rutile titanium(IV) oxide [P42/mnm, tetragonal], Ga–Al complex (Ga(Ti)–Al(Ti)) by DFT-HSE06 (remark: sensitive to the host's soft mode; the host may rearrange around Al_Ti–Ga_Ti(+1); shallow levels aren't counted) -> highest stable charge 1 e
magnesium monoxide, Ti–Na complex (Ti(Mg)–Na(Mg)) by DFT-HSE06 (remark: shallow levels aren't counted) -> highest stable charge 1 e, lowest stable charge -1 e